Computed values

Compound	Symmetry	Theory	SCPH stabilisation temperature with a machine-learned force field corrected to the r2SCAN level [K]	Anharmonicity score at 300 K for classical nuclei from SCPH with an r²SCAN-corrected ML potential	Static frequency of the softest cell-doubling mode at 300 K (SCPH, r2SCAN-corrected potential) [cm⁻¹]	Static SCPH frequency of the lowest zone-center optical mode at 300 K using an r2SCAN-corrected MLIP [cm⁻¹]	Minimum static SCPH frequency in the supercell at 300 K with a machine-learned potential corrected to r2SCAN [cm⁻¹]	Vibrational entropy at 300 K from SCPH with an r2SCAN-corrected machine-learning potential [J/(mol K)]
BiCa2F	P2_1/c, #14	self-consistent phonons (a learned potential corrected by r²SCAN, on DFT's structure as the potential relaxed it when warm)	0.0	0.26	27	39	27	143.6